Ba₂ScBi₂ in #72 by r²SCAN+rVV10 => log moment slope with log volume 1.05, hydrostatic bulk modulus 31.8 GPa
PdIrTeO₆ in #163 by DFT (r2SCAN) => mean spins with what they induce (Pd) 1.47 μB, mean spins with what they induce (Ir) 0.47 μB